Formula, Symmetry, Functional, Result
Rh2O3(II)-type alumina, -, r2SCAN, unit cell volume 166.4 Å³; number of formula units Z 4
Ag2BaO2, I4_1/amd, PET-OMat-S (machine-learned potential), unit cell volume (20 atoms) 386.5 Å³; volume per atom 19.32 Å³
PtAgSn6, R-3, HSE06, "unit cell volume (hexagonal axes, 24 atoms) 602.5 Å³"
ordered Hg0.25Mg0.75S0.5Se0.5, Cmm2, PBEsol, unit cell volume 398.9 Å³; number of atoms in the cell 16